r2SCAN+U predicts that triclinic TaFeAcSrO6 (P-1, triclinic) has a unit-cell volume (Z = 2) of 266.4 Å³.

PBE gives hexagonal caesium bismuthide (P63/mmc, hexagonal) a unit-cell volume (Z = 2) of 488.2 Å³.

rev-vdW-DF2 predicts that Mo5S4Se6 (P-3m1) has a unit cell volume of 289.2 Å³ and a number of formula units Z of 1.

PBE predicts that hexagonal AuLi2P (P63/mmc, hexagonal) has a unit cell volume of 124.4 Å³ and a number of formula units Z of 2.

LDA gives antifluorite magnesium germanide (Fm-3m, cubic) a unit-cell volume of 253.0 Å³ and a number of atoms in the cell of 12.

PBE predicts that monoclinic BiTlOSe (C2/m, monoclinic) has a volume of the conventional unit cell (Z = 4) of 391.1 Å³.

LDA gives tetragonal Al2CuNi (P4/mmm, tetragonal) a cell volume of 47.49 Å³ and a number of formula units Z of 1.

r2SCAN predicts that cubic Co3LiC (Pm-3m, cubic) has a unit cell volume (Z = 1) of 53.15 Å³.